DFT results

Compound; Symmetry; Functional; Volume of the conventional unit cell (Z = 1) [Å³]
LuZr3In2; #164; r2SCAN; 139.0